When LiGdTi2O6 [Cmc2_1] is calculated with derived from displacements and Berry phases for the dielectric response (r2SCAN), the average polar-mode frequency ⟨ω⟩ is 135 cm-1.